When BaYAgTe2S in Cmcm, No. 63 is calculated with r²SCAN+rVV10 shifted to the HSE06 gap, the zero-frequency electronic refractive index is 2.70, the clamped-ion dielectric permittivity ε(∞) is 7.31, the n(589 nm) is 3.09, the long-wavelength birefringence is 0.075, the optical birefringence at 589 nm is 0.348 and the E_onset (direct absorption, α = 1/μm) is 2.12 eV.

We ran r²SCAN+rVV10 shifted to the HSE06 gap on Tl3Br2Cl in Immm, No. 71 and found that its zero-frequency electronic refractive index is 2.17, its clamped-ion dielectric permittivity ε(∞) is 4.71, its n(589 nm) is 2.29, its long-wavelength birefringence is 0.003, its optical birefringence at 589 nm is 0.005 and its Abbe no. is 11.

When CaBiTi(PO4)3 in R3c is calculated with r²SCAN shifted to the HSE06 gap, the zero-frequency electronic refractive index is 1.87, the clamped-ion dielectric permittivity ε(∞) is 3.48, the n(589 nm) is 1.93, the long-wavelength birefringence is 0.015, the optical birefringence at 589 nm is 0.025 and the Abbe no. is 14.

We ran r²SCAN+rVV10 shifted to the HSE06 gap on SrMgSn2Cl8 in P2/m, No. 10 and found that its zero-frequency electronic refractive index is 1.93, its clamped-ion dielectric permittivity ε(∞) is 3.73, its n(589 nm) is 2.00, its long-wavelength birefringence is 0.038, its optical birefringence at 589 nm is 0.042 and its Abbe no. is 19.

When C14H12CdN6O6 in P21/c is calculated with r²SCAN+rVV10 shifted to the HSE06 gap, the zero-frequency electronic refractive index is 1.86, the clamped-ion dielectric permittivity ε(∞) is 3.45, the n(589 nm) is 1.94, the long-wavelength birefringence is 0.303, the optical birefringence at 589 nm is 0.350 and the Abbe no. is 12.

When KCa(NH2)3 in P21/c, No. 14 is calculated with r²SCAN shifted to the HSE06 gap, the zero-frequency electronic refractive index is 1.63, the clamped-ion dielectric permittivity ε(∞) is 2.66, the n(589 nm) is 1.66, the long-wavelength birefringence is 0.061, the optical birefringence at 589 nm is 0.080 and the Abbe no. is 31.

We ran r²SCAN+rVV10 shifted to the HSE06 gap on Ag2HgSiTe4 in I-42m, No. 121 and found that its zero-frequency electronic refractive index is 3.29, its clamped-ion dielectric permittivity ε(∞) is 10.8, its n(589 nm) is 3.49, its long-wavelength birefringence is 0.062, its optical birefringence at 589 nm is 0.544 and its E_onset (direct absorption, α = 1/μm) is 0.72 eV.

We ran r²SCAN shifted to the HSE06 gap on Cs2HgPdF6 in I4/mmm, No. 139 and found that its zero-frequency electronic refractive index is 1.71, its clamped-ion dielectric permittivity ε(∞) is 2.92, its n(589 nm) is 1.76, its long-wavelength birefringence is 0.073, its optical birefringence at 589 nm is 0.124 and its Abbe no. is 13.

When TlCdO(PO4) in C2/c, No. 15 is calculated with r²SCAN shifted to the HSE06 gap, the zero-frequency electronic refractive index is 1.88, the clamped-ion dielectric permittivity ε(∞) is 3.55, the n(589 nm) is 1.92, the long-wavelength birefringence is 0.108, the optical birefringence at 589 nm is 0.119 and the Abbe no. is 30.

We ran r²SCAN shifted to the HSE06 gap on Sr2RhPuO6 in P21/c, No. 14 and found that its zero-frequency electronic refractive index is 2.60, its clamped-ion dielectric permittivity ε(∞) is 6.74, its n(589 nm) is 3.08, its long-wavelength birefringence is 0.151, its optical birefringence at 589 nm is 0.126 and its E_onset (direct absorption, α = 1/μm) is 1.89 eV.

We ran r²SCAN shifted to the HSE06 gap on Tl3DyAs2O6 in P-3m1, No. 164 and found that its zero-frequency electronic refractive index is 2.17, its clamped-ion dielectric permittivity ε(∞) is 4.73, its n(589 nm) is 2.27, its long-wavelength birefringence is 0.019, its optical birefringence at 589 nm is 0.042 and its Abbe no. is 17.

We ran r²SCAN+rVV10 shifted to the HSE06 gap on Cs2NbSe2S in C2/m and found that its zero-frequency electronic refractive index is 2.12, its clamped-ion dielectric permittivity ε(∞) is 4.51, its n(589 nm) is 2.32, its long-wavelength birefringence is 0.233, its optical birefringence at 589 nm is 0.349 and its E_onset (direct absorption, α = 1/μm) is 2.09 eV.

We ran r²SCAN shifted to the HSE06 gap on KNaF2 in R-3m and found that its zero-frequency electronic refractive index is 1.38, its clamped-ion dielectric permittivity ε(∞) is 1.89, its n(589 nm) is 1.38, its long-wavelength birefringence is 0.001, its optical birefringence at 589 nm is 0.001 and its Abbe no. is 100.

We ran r²SCAN+rVV10 shifted to the HSE06 gap on KPmSe2 in R-3m, No. 166 and found that its zero-frequency electronic refractive index is 2.29, its clamped-ion dielectric permittivity ε(∞) is 5.24, its n(589 nm) is 2.45, its long-wavelength birefringence is 0.136, its optical birefringence at 589 nm is 0.189 and its Abbe no. is 10.